DFT results

compound, symmetry, case, method, result
Ga4SnSb2Te, I-42m, Br_i center, "the study of a defect (r2SCAN+rVV10, against HSE06's band edges)", "defect's formation energy in mid-gap, under the growth that favours it 2.34 eV; interstitial's formation energy in mid-gap, from its element 1.03 eV"
SrPb2NdGaTi3O12, P21, Al on Ti's site, "the study of a defect (r2SCAN, against HSE06's band edges, with one trapped carrier's self-interaction removed)", "defect's formation energy in mid-gap, under the growth that favours it 0.09 eV"